Simulation summary

formula, space group, system, method, remark, formation energy [eV/atom], lab value
CsSbSe2, "C2/c, monoclinic", -, r²SCAN+rVV10, -, -0.81, -
ZrNS, "P-3m1, trigonal", -, r²SCAN+rVV10, -, -1.54, -
PbTa2O6, P4/mmm, no spin, r²SCAN, -, -2.73, -
Ba2Ca3AuBi3, "P63/mcm, hexagonal", spin polarisation off, r²SCAN, -, -1.04, -
RbLi(NO3)2, "P1, triclinic", -, r²SCAN, -, -1.00, -
tripotassium orthovanadate (K3VO4), "P21/m, monoclinic", -, r²SCAN, -, -2.37, -
EuCuBeSi2, "I-4m2, tetragonal", -, PBE, -, -0.43, -
Cs2SnBr5Cl, "I4mm, tetragonal", -, optB88-vdW, -, -1.65, -
Na3SbS4, I-42m, -, PBE, -, -0.76, -
Rb5Ni2Pd3F15, "P63/mmc, hexagonal", -, r²SCAN+U, -, -2.35, -
TaRhCo2, P4/mmm, -, PBEsol, -, -0.37, -
ZrW3O8, "P1, triclinic", -, MS2, doubtful: it includes the strain energy of another functional's geometry, -2.08, -
anti-NiAs-type niobium(III) nitride, -, -, PBE, doubtful: it includes the strain energy of another functional's geometry, -1.14, NbN (phase not stated): formation enthalpy -235.1 kJ/mol (298 K)
Y2O2BrCl, "P4mm, tetragonal", -, r²SCAN, -, -3.32, -
NaZnP, P4/nmm, -, r²SCAN+rVV10, -, -0.52, -
PtIrO4, "I41md, tetragonal", -, r²SCAN, -, -0.76, -